Sc$_{3}$IrZn$_{3}$Ge$_{2}$ (space group No. 189) by r²SCAN => ⟨v_F²⟩^(1/2) 0.36 ×10⁶ m/s, Allen–Dynes logarithmically averaged phonon energy 14 meV, α²F(ω)/ω-weighted RMS phonon energy 18 meV, λ⟨ω²⟩ 150 meV², energy below which phonons contribute 50% of the EPC constant λ 17 meV, maximum phonon energy 32 meV
CdI2-type ZrTe$_{2}$ by PBEsol + SOC => ⟨v_F²⟩^(1/2) 0.50 ×10⁶ m/s, spin-summed density of states at the Fermi energy 0.40 per eV per atom, electron-phonon coupling parameter λ$_{ep}$ 0.38, electron-phonon coupling parameter for transport 0.46, phonon energy at which the cumulative transport electron-phonon coupling reaches half its total 14 meV, median phonon energy weighted by contribution to the resistivity at 77 K 13 meV
MgZr3N (space group Pm-3m) by r²SCAN => ⟨v_F²⟩^(1/2) 0.46 ×10⁶ m/s, Allen–Dynes logarithmically averaged phonon energy 18 meV, α²F(ω)/ω-weighted RMS phonon energy 26 meV, λ⟨ω²⟩ 250 meV², energy below which phonons contribute 50% of the EPC constant λ 18 meV, maximum phonon energy 64 meV
LaMgPt4 (space group F-43m) by r²SCAN => ⟨v_F²⟩^(1/2) 0.59 ×10⁶ m/s, Allen–Dynes logarithmically averaged phonon energy 6.1 meV, α²F(ω)/ω-weighted RMS phonon energy 8.6 meV, λ⟨ω²⟩ 39 meV², energy below which phonons contribute 50% of the EPC constant λ 5.5 meV, maximum phonon energy 28 meV
Y$_{5}$Ru$_{2}$ (space group No. 15) by r²SCAN => ⟨v_F²⟩^(1/2) 0.21 ×10⁶ m/s, Allen–Dynes logarithmically averaged phonon energy 11 meV, α²F(ω)/ω-weighted RMS phonon energy 13 meV, λ⟨ω²⟩ 80 meV², energy below which phonons contribute 50% of the EPC constant λ 11 meV, maximum phonon energy 24 meV
SrRh$_{6}$SiAs$_{3}$ (space group No. 187) by r²SCAN => ⟨v_F²⟩^(1/2) 0.38 ×10⁶ m/s, Allen–Dynes logarithmically averaged phonon energy 18 meV, α²F(ω)/ω-weighted RMS phonon energy 20 meV, λ⟨ω²⟩ 150 meV², energy below which phonons contribute 50% of the EPC constant λ 19 meV, maximum phonon energy 46 meV